First-principles data

Calculations on YAuGa4 in Cmcm with r2SCAN yield an interband ε2 (0.5 eV) of 93, an interband ε2 (0.75 eV) of 70, an interband ε2 (1 eV) of 61, an interband ε2 (1.25 eV) of 44, an interband ε2 (1.5 eV) of 37 and an interband ε2 (2 eV) of 29.
Calculations on Ti10Si3As3 in P-62m with r2SCAN yield an interband ε2 (3 eV) of 11 and an interband ε2 (5 eV) of 10.
Calculations on Ti2CBi in R-3m with r2SCAN yield an interband ε2 (3 eV) of 13 and an interband ε2 (5 eV) of 13.
With r2SCAN, we obtain for Pt7Cu2 in P-31m an interband ε2 (0.5 eV) of 165, an interband ε2 (0.75 eV) of 69, an interband ε2 (1 eV) of 45, an interband ε2 (1.25 eV) of 34, an interband ε2 (1.5 eV) of 28 and an interband ε2 (2 eV) of 20.
With r2SCAN, we obtain for Hf4SiN3 in P63/mmc an interband ε2 (0.5 eV) of 63, an interband ε2 (0.75 eV) of 43, an interband ε2 (1 eV) of 45, an interband ε2 (1.25 eV) of 52, an interband ε2 (1.5 eV) of 32 and an interband ε2 (2 eV) of 24.
Calculations on Ca6Zn5Sn in Immm with r2SCAN yield an interband ε2 (0.5 eV) of 60, an interband ε2 (0.75 eV) of 25, an interband ε2 (1 eV) of 19, an interband ε2 (1.25 eV) of 11, an interband ε2 (1.5 eV) of 12 and an interband ε2 (2 eV) of 12.
With r2SCAN, we obtain for Ra2ZnReO6 in Fm-3m an interband ε2 (0.5 eV) of 1.6, an interband ε2 (0.75 eV) of 0.11, an interband ε2 (1 eV) of 0.00, an interband ε2 (1.25 eV) of 0.00, an interband ε2 (1.5 eV) of 0.00 and an interband ε2 (2 eV) of 0.00.
Calculations on Y3Au2Ga7 in Cmmm with r2SCAN yield an interband ε2 (0.5 eV) of 47, an interband ε2 (0.75 eV) of 46, an interband ε2 (1 eV) of 39, an interband ε2 (1.25 eV) of 32, an interband ε2 (1.5 eV) of 29 and an interband ε2 (2 eV) of 22.